DFT results

LaTi metallic glass | r2SCAN meta-GGA (remark: a learned potential made the glass; the alloy has partly unmixed) | vibrational entropy (300 K) 5.33 k_B per atom | zero-point vibrational energy (ZPVE) 22.3 meV per atom
a-Zn-Sn-Ga-O (cation ratio Zn:Sn:Ga = 58:30:12) | r2SCAN+rVV10 (remark: a learned potential made the glass) | vibrational entropy (300 K) 2.62 k_B per atom | zero-point vibrational energy (ZPVE) 63.0 meV per atom
a-W-Zr-N (21 at.% Zr and 17 at.% N, balance W) | r2SCAN meta-GGA (remark: a learned potential made the glass; some cells are partly ordered) | vibrational entropy (300 K) 3.93 k_B per atom | zero-point vibrational energy (ZPVE) 37.7 meV per atom
a-As-S-Sb-Se (22 at.% S, 16 at.% Sb and 13 at.% Se, balance As) | r2SCAN+rVV10 (remark: a learned potential made the glass) | vibrational entropy (300 K) 4.65 k_B per atom | zero-point vibrational energy (ZPVE) 29.3 meV per atom
a-Si₂₇.₈B₇.₉Al₅.₈O₂₃.₄N₃₅.₁ | r2SCAN+rVV10 (remark: a learned potential made the glass) | vibrational entropy (300 K) 1.31 k_B per atom | zero-point vibrational energy (ZPVE) 112 meV per atom
a-Ta-Si-O (cation ratio Ta:Si = 73:27) | r2SCAN+rVV10 (remark: a learned potential made the glass) | vibrational entropy (300 K) 2.30 k_B per atom | zero-point vibrational energy (ZPVE) 79.6 meV per atom
amorphous Al57Zn37Si6 oxide | r2SCAN+rVV10 (remark: a learned potential made the glass) | vibrational entropy (300 K) 2.01 k_B per atom | zero-point vibrational energy (ZPVE) 81.5 meV per atom
amorphous Co63Ni21B16 | r2SCAN meta-GGA (remark: a learned potential made the glass) | vibrational entropy (300 K) 3.16 k_B per atom | zero-point vibrational energy (ZPVE) 45.7 meV per atom
a-La-Al-Sr-O (cation ratio La:Al:Sr = 53:29:18) | r2SCAN+rVV10 (remark: a learned potential made the glass) | vibrational entropy (300 K) 2.84 k_B per atom | zero-point vibrational energy (ZPVE) 60.0 meV per atom
a-B₀.₆₆₃C₀.₃₃₇:H (17 at.% H, 2.052 g/cm3) | r2SCAN+rVV10 (remark: a learned potential made the glass) | vibrational entropy (300 K) 0.800 k_B per atom | zero-point vibrational energy (ZPVE) 157 meV per atom
a-(La₀.₇₇Lu₀.₂₃)₂O₃ | r2SCAN+rVV10 (remark: a learned potential made the glass) | vibrational entropy (300 K) 3.22 k_B per atom | zero-point vibrational energy (ZPVE) 48.5 meV per atom
amorphous La49Hf31Al20 oxide | r2SCAN+rVV10 (remark: a learned potential made the glass) | vibrational entropy (300 K) 2.68 k_B per atom | zero-point vibrational energy (ZPVE) 62.7 meV per atom
amorphous Ta50Cu50 | r2SCAN meta-GGA (remark: a learned potential made the glass; some cells are partly ordered) | vibrational entropy (300 K) 4.49 k_B per atom | zero-point vibrational energy (ZPVE) 27.0 meV per atom
a-Si-Mg-O (cation ratio Si:Mg = 76:24) | r2SCAN+rVV10 (remark: a learned potential made the glass) | vibrational entropy (300 K) 1.76 k_B per atom | zero-point vibrational energy (ZPVE) 98.9 meV per atom
a-SiC₁.₁₂₈ (2.406 g/cm3) | r2SCAN+rVV10 (remark: a learned potential made the glass; the glass is under strong stress) | vibrational entropy (300 K) 1.36 k_B per atom | zero-point vibrational energy (ZPVE) 98.0 meV per atom
a-Ge-Te-Si (35 at.% Te and 27 at.% Si, balance Ge) | r2SCAN+rVV10 (remark: a learned potential made the glass) | vibrational entropy (300 K) 4.43 k_B per atom | zero-point vibrational energy (ZPVE) 33.3 meV per atom
a-Ge-Sb-Se-Te (26 at.% Sb, 20 at.% Se and 14 at.% Te, balance Ge) | r2SCAN+rVV10 (remark: a learned potential made the glass) | vibrational entropy (300 K) 5.14 k_B per atom | zero-point vibrational energy (ZPVE) 23.8 meV per atom
a-IWO (In:W = 89:11) | r2SCAN+rVV10 (remark: a learned potential made the glass) | vibrational entropy (300 K) 2.71 k_B per atom | zero-point vibrational energy (ZPVE) 62.1 meV per atom
amorphous Si at 2.332 g/cm³ | r2SCAN+rVV10 (remark: a learned potential made the glass) | vibrational entropy (300 K) 2.48 k_B per atom | zero-point vibrational energy (ZPVE) 58.9 meV per atom
a-Al₃₂.₅Mg₁₀.₈O₅₁N₅.₇ | r2SCAN+rVV10 (remark: a learned potential made the glass) | vibrational entropy (300 K) 1.65 k_B per atom | zero-point vibrational energy (ZPVE) 87.7 meV per atom
a-Te-Sb-Ge (39 at.% Sb and 17 at.% Ge, balance Te) | r2SCAN+rVV10 (remark: a learned potential made the glass) | vibrational entropy (300 K) 5.81 k_B per atom | zero-point vibrational energy (ZPVE) 18.6 meV per atom
a-Si₂₆.₈Mg₈.₇B₃.₉O₄₅.₄N₁₅.₁ | r2SCAN+rVV10 (remark: a learned potential made the glass) | vibrational entropy (300 K) 1.60 k_B per atom | zero-point vibrational energy (ZPVE) 103 meV per atom
a-Se-Te-Ge (36 at.% Te and 13 at.% Ge, balance Se) | r2SCAN+rVV10 (remark: a learned potential made the glass) | vibrational entropy (300 K) 5.48 k_B per atom | zero-point vibrational energy (ZPVE) 22.9 meV per atom
a-Hf-Al-Si-O (cation ratio Hf:Al:Si = 51:34:15) | r2SCAN+rVV10 (remark: a learned potential made the glass) | vibrational entropy (300 K) 2.04 k_B per atom | zero-point vibrational energy (ZPVE) 80.5 meV per atom
Fe-B-Co metallic glass (13 at.% B and 10 at.% Co, balance Fe) | r2SCAN meta-GGA (remark: a learned potential made the glass) | vibrational entropy (300 K) 3.21 k_B per atom | zero-point vibrational energy (ZPVE) 44.0 meV per atom
a-Te-Ge-Sb (23 at.% Ge and 23 at.% Sb, balance Te) | r2SCAN+rVV10 (remark: a learned potential made the glass) | vibrational entropy (300 K) 5.82 k_B per atom | zero-point vibrational energy (ZPVE) 18.6 meV per atom
a-Bi-Ta-W-O (cation ratio Bi:Ta:W = 65:22:13) | r2SCAN+rVV10 (remark: a learned potential made the glass) | vibrational entropy (300 K) 3.13 k_B per atom | zero-point vibrational energy (ZPVE) 59.0 meV per atom
a-Si₀.₆₅₂B₀.₁₂N₀.₂₂₈:H (8 at.% H, 2.279 g/cm3) | r2SCAN+rVV10 (remark: a learned potential made the glass; the alloy has partly unmixed) | vibrational entropy (300 K) 1.80 k_B per atom | zero-point vibrational energy (ZPVE) 96.7 meV per atom
amorphous B44Ge36Si20 oxide | r2SCAN+rVV10 (remark: a learned potential made the glass) | vibrational entropy (300 K) 1.89 k_B per atom | zero-point vibrational energy (ZPVE) 105 meV per atom
amorphous Hf70Sr30 oxide | r2SCAN+rVV10 (remark: a learned potential made the glass) | vibrational entropy (300 K) 2.72 k_B per atom | zero-point vibrational energy (ZPVE) 61.9 meV per atom
a-S-Si-Ag (29 at.% Si and 8 at.% Ag, balance S) | r2SCAN+rVV10 (remark: a learned potential made the glass) | vibrational entropy (300 K) 3.28 k_B per atom | zero-point vibrational energy (ZPVE) 51.6 meV per atom
a-Si₂₄.₄La₁₄.₄O₄₂.₈N₁₈.₄ | r2SCAN+rVV10 (remark: a learned potential made the glass) | vibrational entropy (300 K) 2.09 k_B per atom | zero-point vibrational energy (ZPVE) 87.7 meV per atom